Calculated properties

Compound & Symmetry & Method & Phonon contribution to the entropy (T = 50 K) [J/(mol K)] & Phonon contribution to the entropy (T = 100 K) [J/(mol K)] & Phonon contribution to the entropy (T = 200 K) [J/(mol K)] & Phonon contribution to the entropy (T = 298 K) [J/(mol K)] & Phonon contribution to the entropy (T = 600 K) [J/(mol K)] & Phonon contribution to the entropy (T = 1000 K) [J/(mol K)] & experimental value \\
\hline
NaLaSe2 & R-3m & r2SCAN+rVV10 & 20.4 & 62.0 & 122.0 & 160.0 & 228.4 & 279.2 & - \\
InHf2(PO4)3 & R-3c & r²SCAN & 50 & 126 & 259 & 369 & 614 & 823 & - \\
SrYScTe4 & P2/m & r2SCAN+rVV10 & 46.9 & 124.6 & 230.3 & 296.8 & 417.2 & 506.1 & - \\
C15 TiCo2 & - & r²SCAN & 5.4 & 23.7 & 60.0 & 86.1 & 136.2 & 173.7 & - \\
InGa2AlO6 & C2/c & r²SCAN & 8 & 35 & 103 & 167 & 312 & 432 & - \\
tin disulfide (SnS2) & R-3m & r2SCAN+rVV10 & 9.9 & 27.6 & 62.4 & 88.2 & 137.7 & 175.5 & SnS2 (hexagonal, P-3m1): standard entropy 87.4 J/(mol K) (298 K) \\
Co2(SeO3)F2 & Pnma & r2SCAN+U & 9.6 & 42.4 & 113.6 & 172.0 & 294.4 & 392.8 & - \\
technetium tetrachloride (TcCl4) & Pbca & r2SCAN+rVV10 & 21.5 & 58.0 & 119.0 & 162.5 & 245.5 & 308.0 & - \\
AgZnGaTe3 & Cm & r2SCAN+rVV10 & 51.6 & 115.2 & 204.6 & 261.0 & 363.6 & 439.8 & - \\
K2Mg(SeO3)2 & R-3m & r²SCAN & 23 & 81 & 186 & 266 & 433 & 566 & - \\
TbNiIn & P-62m & r²SCAN & 17.4 & 50.4 & 96.0 & 124.5 & 176.1 & 214.2 & - \\
tribarium silicate (Ba3SiO5) & I4/mcm & r²SCAN & 30.6 & 88.2 & 180.9 & 248.4 & 385.2 & 495.0 & - \\
CuGaSeS & Cc & r²SCAN & 15.2 & 45.2 & 95.2 & 130.4 & 197.2 & 247.6 & - \\
aluminum vanadate (AlVO4) & Cmcm & r²SCAN & 1.8 & 12.6 & 48.0 & 82.8 & 166.2 & 237.0 & - \\
RbLiHfS3 & Cmcm & r²SCAN & 24.0 & 64.8 & 134.4 & 184.8 & 282.6 & 357.6 & - \\
CaNi2Fe(PO4)3 & Imma & r2SCAN+U & 13 & 65 & 192 & 302 & 560 & 783 & - \\
Rb2CdCl2F2 & I4/mmm & r2SCAN+rVV10 & 36.4 & 103.6 & 201.6 & 266.0 & 385.0 & 473.2 & - \\
KH3F4 & R-3c & r²SCAN & 25.6 & 71.2 & 138.4 & 185.6 & 284.8 & 368.8 & - \\
Y-124 (Ba2YCu4O8) & Cmmm & r²SCAN & 27 & 100 & 246 & 362 & 598 & 784 & - \\
Lu4Zr3O12 & P1 & r²SCAN & 28 & 99 & 255 & 390 & 678 & 910 & - \\
ScMoO4 & Pbcn & r2SCAN+U & 3.6 & 19.8 & 63.6 & 103.8 & 193.2 & 265.8 & - \\
iron(III) tantalate (FeTaO4) & Pbcn & r2SCAN+U & 6.0 & 24.0 & 69.0 & 109.8 & 198.6 & 271.2 & - \\
AgAsSeS & Pm & r²SCAN & 34.4 & 76.0 & 133.2 & 170.4 & 238.4 & 288.8 & - \\
alpha-thorium dicarbide (ThC2) & - & r²SCAN & 7.8 & 22.2 & 47.4 & 67.8 & 111.0 & 146.4 & standard entropy 70.3 J/(mol K) (α, monoclinic) \\
Ho2HgO4 & C2/m & r²SCAN & 19.6 & 56.7 & 123.9 & 177.1 & 286.3 & 372.4 & - \\
Ca5Sb3F & I4/mcm & r2SCAN+rVV10 & 39.6 & 119.7 & 244.8 & 327.6 & 479.7 & 593.1 & - \\
potassium μ-oxo-bis(pentachlororuthenate(IV)) (K4Ru2OCl10) & I4/mmm & r2SCAN+rVV10 & 82 & 221 & 437 & 586 & 867 & 1080 & - \\
BaNd2MnS5 & I4/mcm & r²SCAN & 38.7 & 115.2 & 234.9 & 315.9 & 467.1 & 580.5 & - \\
yttrium disulfide (YS2) & C2/m & r²SCAN & 6.3 & 24.0 & 59.4 & 85.2 & 134.7 & 172.2 & - \\
Ag2CdGeTeSe3 & Cm & r2SCAN+rVV10 & 82.4 & 167.2 & 284.0 & 359.2 & 496.0 & 597.6 & - \\
Zn2SnTe4 & P-42m & r2SCAN+rVV10 & 56.7 & 133.0 & 237.3 & 303.8 & 424.2 & 512.4 & - \\
CaGa2As2O7 & R32 & r²SCAN & 28 & 82 & 184 & 266 & 445 & 590 & - \\